Computed values

Compound; Symmetry; Case; Functional; Remark; Result
wurtzite BeTe; -; temperature: 300, bands: hse06, carriers: holes, doping: 19; perturbation theory (r²SCAN); -; electronic permittivity, as AMSET was given it 6.8
YScV2O8; #119; -; r2SCAN meta-GGA; -; "gap slope with pressure 7.3 meV/GPa; calculated gap slope with log volume -1.08 eV; calculated least direct gap slope with log volume -1.08 eV; hydrostatic bulk modulus 147 GPa"
Sr2ZnZrS5; #36; -; r2SCAN meta-GGA; signs depend on the cell's orientation; "piezoelectric strain coefficient (d15) 1.9 pC/N; piezoelectric strain coefficient (d24) -2.2 pC/N; piezoelectric strain coefficient (d31) -0.6 pC/N; piezoelectric strain coefficient (d32) 0.3 pC/N; piezoelectric strain coefficient (d33) 6.5 pC/N"
Mn2W; #12; -; DFT (PBEsol); -; lowest optical phonon at the zone centre (negative if imaginary) 118.5 cm⁻¹
ordered BiTe0.5Se2.5; #11; -; r²SCAN+rVV10; -; "density 6.67 g/cm³; energy above competing phases 60 meV/atom; cohesive energy 2.86 eV/atom"
Sr12P5N2; C2/m; -; r²SCAN+rVV10; -; "plasma frequency 1.01 eV; rms Fermi velocity 2.59 ×10⁵ m/s; resistivity times mean free path 139 ×10⁻¹⁶ Ω m²; lowest plasma frequency 0.95 eV; highest plasma frequency 1.07 eV; resistivity times mean free path along best axis 110 ×10⁻¹⁶ Ω m²"
Ag5SiO4; Pnnm; (010) surface, ending in O over 2 O; r2SCAN meta-GGA; -; surface energy 0.62 J/m²
Ba2BiInSe5; #36; -; r2SCAN meta-GGA; -; "powder d 10.4 pm/V; largest d with pump and harmonic polarised alike 17.3 pm/V; Miller ratio 0.041 pm/V"
BaCd2O3; Imm2; bands: hse06, direction: fastest, kelvin: 300, field: 300, length: 50, mass: 0.29, screening: 0.188; ensemble Monte Carlo (on r²SCAN's valleys corrected by HSE06, with an input set by hand); with an input chosen by hand; "maximum drift velocity of electrons 1.72 10⁷ cm/s; field at which electrons reach 90% of their maximum velocity 310 kV/cm; drift velocity of electrons at 300 kV/cm 1.53 10⁷ cm/s; mean energy of electrons at 300 kV/cm 0.173 eV; mean velocity of electrons over their first 50 nm at 300 kV/cm 1.47 10⁷ cm/s; electron mobility along the field by Monte Carlo 89 cm²/(V s)"
VIr3; Pm-3m; -; DFT-LDA; -; lowest optical phonon at the zone centre (negative if imaginary) 131.4 cm⁻¹
C3H11Br3InNSi; P21/c; -; r²SCAN+rVV10; -; "electrons per atom (filled shells, Br 4p) 5.4; band centre from the valence band top (filled shells, Br 4p) -0.89 eV"
SrGaF5; #15; p-type carriers; HSE06 + spin-orbit coupling; The holes are so heavy that they may hop rather than move in bands, which the calculation assumes; "Seebeck coefficient at 300 K (doping 1e+18 per cm³) 814 μV/K; Seebeck coefficient at 300 K (doping 1e+19 per cm³) 615 μV/K; Seebeck coefficient at 300 K (doping 1e+20 per cm³) 417 μV/K; Seebeck coefficient at 300 K (doping 1e+21 per cm³) 223 μV/K"
Y3InN2; P63/mmc; spin-orbit: if heavy; phonons alone in r²SCAN, at 300 K; -; "phonon-limited resistivity at 300 K in r2SCAN, with any correction for spin-orbit coupling 33.24 μΩ cm; mean free path of electrons at 300 K in r2SCAN, with any correction for spin-orbit coupling 6.6 nm"
LaAuGe3; Cmcm; -; r2SCAN meta-GGA; -; "colour CIELAB (L*) 83; colour CIELAB (a*) 3; colour CIELAB (b*) 1; colour CIELAB (C*) 3"
Ca3Ag8Al; #160; -; r2SCAN meta-GGA; -; formation energy -0.18 eV per atom
AlTaO4; #12; antisite aluminum on the tantalum sublattice (Al_Ta), growth conditions giving the lowest defect formation energy; r²SCAN with HSE06 band edges; -; formation energy with Fermi level in mid gap 1.95 eV
Gd3Co2Ge4; #12; -; r2SCAN meta-GGA; -; elastic constant (C46) 7.9 GPa
gamma-H4NBr; #129; +0.75% strain applied along the [100] axis; mTASK; -; calculated band gap 8.29 eV
K2PdBr2Cl2; #65; -; r²SCAN+rVV10; -; "nearest neighbours (Pd–Cl) 2.32 Å; nearest neighbours (Pd–Br) 2.46 Å; nearest neighbours (K–Cl) 3.17 Å"
BSi2As; I-42d; (110) surface, 3.6 Å film; r2SCAN meta-GGA; -; surface electron affinity 4.55 eV
Ba2LaAlS5; Cmc21; -; r²SCAN+rVV10; -; "mean on site force constant (Ba) 76 N/m; mean on site force constant (La) 143 N/m; mean on site force constant (Al) 176 N/m; mean on site force constant (S) 98 N/m"
Hf2TiSnS8; #156; neutral antisite tin on the sulfur sublattice (Sn_S) (site 8 of 8), 36-atom supercell, referenced to the pure elements; rVV10; -; formation energy 3.63 eV
Hf2CoAl8; P4/mmm; Zr substituting for Hf, 1 in 8; DFT (PBEsol); -; "lattice constant a 4.070 Å; lattice constant c 10.66 Å; mean distance from the doped site to its 12 nearest neighbours 2.878 Å; change in volume per atom 0.140 %"
SrMnIrAs2; #119; -; r²SCAN + spin-orbit coupling; -; "magnetic anisotropy constant 5.01 MJ/m³; magnetic anisotropy energy 3.2 meV per magnetic atom"